Calculated properties

With r²SCAN, we obtain for BaBiMgF₇ in P2₁/c, no. 14 a Ba-projected mean phonon frequency of 92 1/cm, a Bi-projected mean phonon frequency of 109 1/cm, a Mg-projected mean phonon frequency of 346 1/cm and a F-projected mean phonon frequency of 256 1/cm.